Calculated properties

CaLa2Ni6Pt3 [R-3m] by r2SCAN+SOC → nickel orbital moment m_orb for S ∥ c 0.021 Bohr magnetons
Y2FeIr4Si3 [P-4m2] by r2SCAN+SOC → iron orbital moment m_orb for S ∥ c 0.082 Bohr magnetons, μ_orb of Fe (spins ∥ a) 0.077 Bohr magnetons
Pt5NiNb [#123] by r2SCAN+SOC → niobium orbital moment m_orb for S ∥ c 0.006 Bohr magnetons, orbital moment μL of Nb with magnetisation parallel to [110] -0.003 Bohr magnetons
RuNiSrAs2 [#119] by r2SCAN+SOC → ruthenium orbital moment m_orb for S ∥ c -0.014 Bohr magnetons, μ_orb of Ni (spins ∥ a) 0.003 Bohr magnetons, μ_orb of Ru (spins ∥ a) -0.002 Bohr magnetons